ScNiRuZn (F-43m); r²SCAN; distance to the convex hull 98 meV atom⁻¹; crystal binding energy relative to isolated atoms 4.43 eV/atom; N(E_F) 0.64 per eV per atom; bare Sommerfeld coefficient 6.04 mJ/(mol K²); mass density 7.95 g/cm3
Ti2Nb3Ru (P63/mmc); r²SCAN; distance to the convex hull 224 meV atom⁻¹; crystal binding energy relative to isolated atoms 5.89 eV/atom; N(E_F) 0.55 per eV per atom; bare Sommerfeld coefficient 7.86 mJ/(mol K²); mass density 7.41 g/cm3
Ni12Sc3V (P4/mmm, No. 123); r²SCAN; distance to the convex hull 20 meV atom⁻¹; crystal binding energy relative to isolated atoms 4.87 eV/atom; N(E_F) 0.46 per eV per atom; bare Sommerfeld coefficient 17.4 mJ/(mol K²); mass density 7.72 g/cm3
Cu2Pt3Y (P6/mmm, No. 191); r²SCAN; distance to the convex hull 54 meV atom⁻¹; crystal binding energy relative to isolated atoms 5.48 eV/atom; N(E_F) 0.49 per eV per atom; bare Sommerfeld coefficient 6.90 mJ/(mol K²); mass density 13.26 g/cm3; E_form (SOC) -0.645 eV/atom
C6NbTa2Ti3 (C2/m, No. 12); r²SCAN; distance to the convex hull 8 meV atom⁻¹; crystal binding energy relative to isolated atoms 7.72 eV/atom; N(E_F) 0.29 per eV per atom; bare Sommerfeld coefficient 8.2 mJ/(mol K²); mass density 8.70 g/cm3; E_form (SOC) -0.876 eV/atom
PtRhZr6 (R-3, No. 148); r²SCAN; distance to the convex hull 74 meV atom⁻¹; crystal binding energy relative to isolated atoms 6.12 eV/atom; N(E_F) 1.12 per eV per atom; bare Sommerfeld coefficient 21.12 mJ/(mol K²); mass density 8.74 g/cm3; E_form (SOC) -0.466 eV/atom
Ge2La6Rh (P-62m, No. 189); r²SCAN; distance to the convex hull 55 meV atom⁻¹; crystal binding energy relative to isolated atoms 4.76 eV/atom; N(E_F) 1.11 per eV per atom; bare Sommerfeld coefficient 23.58 mJ/(mol K²); mass density 6.95 g/cm3
CaIn5Pt2 (Immm, No. 71); r²SCAN; distance to the convex hull 79 meV atom⁻¹; crystal binding energy relative to isolated atoms 3.76 eV/atom; N(E_F) 0.29 per eV per atom; bare Sommerfeld coefficient 5.44 mJ/(mol K²); mass density 9.10 g/cm3; E_form (SOC) -0.566 eV/atom
LaMg2Ir2 (I4/mmm); r²SCAN; distance to the convex hull 49 meV atom⁻¹; crystal binding energy relative to isolated atoms 4.84 eV/atom; N(E_F) 0.40 per eV per atom; bare Sommerfeld coefficient 4.65 mJ/(mol K²); mass density 9.18 g/cm3; E_form (SOC) -0.497 eV/atom
AgPt8Sr3 (R3m, No. 160); r²SCAN; distance to the convex hull 0.0 meV atom⁻¹; crystal binding energy relative to isolated atoms 5.24 eV/atom; N(E_F) 0.58 per eV per atom; bare Sommerfeld coefficient 16.6 mJ/(mol K²); mass density 13.93 g/cm3; E_form (SOC) -0.728 eV/atom
MoIr3 (Pmmn); r²SCAN; distance to the convex hull 29 meV atom⁻¹; crystal binding energy relative to isolated atoms 7.08 eV/atom; N(E_F) 0.62 per eV per atom; bare Sommerfeld coefficient 5.84 mJ/(mol K²); mass density 19.37 g/cm3; E_form (SOC) -0.327 eV/atom
BiO7Ti8 (Cmmm, No. 65); r²SCAN; distance to the convex hull 28 meV atom⁻¹; crystal binding energy relative to isolated atoms 6.18 eV/atom; N(E_F) 0.44 per eV per atom; bare Sommerfeld coefficient 16.6 mJ/(mol K²); mass density 5.89 g/cm3; E_form (SOC) -2.451 eV/atom
ScTe2Zr (P4mm, No. 99); r2SCAN+rVV10; distance to the convex hull 73 meV atom⁻¹; crystal binding energy relative to isolated atoms 4.96 eV/atom; N(E_F) 0.19 per eV per atom; bare Sommerfeld coefficient 1.84 mJ/(mol K²); mass density 6.27 g/cm3; E_form (SOC) -1.154 eV/atom
L21 MnRh2Si; r²SCAN; distance to the convex hull 0.0 meV atom⁻¹; crystal binding energy relative to isolated atoms 5.44 eV/atom; N(E_F) 0.27 per eV per atom; bare Sommerfeld coefficient 2.56 mJ/(mol K²); mass density 9.12 g/cm3
K2LaPaS4 (P2/m); r2SCAN+rVV10; distance to the convex hull 53 meV atom⁻¹; crystal binding energy relative to isolated atoms 5.10 eV/atom; N(E_F) 0.35 per eV per atom; bare Sommerfeld coefficient 6.56 mJ/(mol K²); mass density 4.37 g/cm3; E_form (SOC) -1.946 eV/atom
TaNiB3 (Cmcm); r²SCAN; distance to the convex hull 58 meV atom⁻¹; crystal binding energy relative to isolated atoms 6.76 eV/atom; N(E_F) 0.39 per eV per atom; bare Sommerfeld coefficient 4.65 mJ/(mol K²); mass density 10.31 g/cm3; E_form (SOC) -0.515 eV/atom
Hf2PdSi2 (P4/mbm, No. 127); r²SCAN; distance to the convex hull 53 meV atom⁻¹; crystal binding energy relative to isolated atoms 6.11 eV/atom; N(E_F) 0.35 per eV per atom; bare Sommerfeld coefficient 4.10 mJ/(mol K²); mass density 10.51 g/cm3; E_form (SOC) -0.876 eV/atom
BPrRh3 (Pm-3m, No. 221); r²SCAN; distance to the convex hull 0.0 meV atom⁻¹; N(E_F) 0.55 per eV per atom; bare Sommerfeld coefficient 6.45 mJ/(mol K²); mass density 9.98 g/cm3; total magnetic moment without the 4f contribution 0.62 μB per formula unit
Am5N6Y (C2/m, No. 12); r²SCAN; distance to the convex hull 12 meV atom⁻¹; crystal binding energy relative to isolated atoms 5.09 eV/atom; N(E_F) 0.82 per eV per atom; bare Sommerfeld coefficient 23.3 mJ/(mol K²); mass density 12.43 g/cm3; E_form (SOC) -1.491 eV/atom
CaLa2Zn8 (Immm, No. 71); r²SCAN; distance to the convex hull 40 meV atom⁻¹; crystal binding energy relative to isolated atoms 2.30 eV/atom; N(E_F) 0.59 per eV per atom; bare Sommerfeld coefficient 15.2 mJ/(mol K²); mass density 6.07 g/cm3
Sr2CoN (P4/mmm); r2SCAN+rVV10; distance to the convex hull 103 meV atom⁻¹; crystal binding energy relative to isolated atoms 3.86 eV/atom; N(E_F) 0.51 per eV per atom; bare Sommerfeld coefficient 4.84 mJ/(mol K²); mass density 4.12 g/cm3
C4Ca2LaRu (C2/m, No. 12); r²SCAN; distance to the convex hull 72 meV atom⁻¹; crystal binding energy relative to isolated atoms 5.83 eV/atom; N(E_F) 0.34 per eV per atom; bare Sommerfeld coefficient 6.48 mJ/(mol K²); mass density 4.53 g/cm3
La2Pt2Sn (P4/mbm, No. 127); r²SCAN; distance to the convex hull 15 meV atom⁻¹; crystal binding energy relative to isolated atoms 5.69 eV/atom; N(E_F) 0.45 per eV per atom; bare Sommerfeld coefficient 5.35 mJ/(mol K²); mass density 10.55 g/cm3; E_form (SOC) -1.154 eV/atom
Ba2Au4Ge3As (P-4m2); r²SCAN; distance to the convex hull 71 meV atom⁻¹; crystal binding energy relative to isolated atoms 3.77 eV/atom; N(E_F) 0.44 per eV per atom; bare Sommerfeld coefficient 10.5 mJ/(mol K²); mass density 9.82 g/cm3; E_form (SOC) -0.559 eV/atom